First-principles data

SevenNet-0 (machine-learned potential) predicts that ordered Cd0.5Hg0.5Se in P4/mmm has a volume of 24.4 Å³/atom.
r²SCAN gives Gd2S5U in Pnma an other spins edge below the valence band top of 1.13 eV and an other spins edge above the conduction band bottom of 0.38 eV.
HSE06 predicts that chalcopyrite Ga0.5Al0.5As has a calculated band gap of 2.07 eV.
r²SCAN predicts that the MnPdPt(012) surface in Pnma has a surface energy of 1.87 J/m2.